DFT results

Task: estimate the r2SCAN+rVV10 result for Be2(BO3)(OH)·H2O [P1, #1].
Answer: rate of change of the top mode's frequency with pressure -13.8 cm-1/GPa, γi of the highest-frequency mode -0.23, γ_min for phonon modes with ω ≥ 50 cm-1 -1.01 and volumetric elastic modulus 61 GPa